{"compound": "InBi", "space_group": "P4/nmm, tetragonal", "method": "MS2", "unit cell volume [Å³]": 116.3, "number of formula units Z": 2}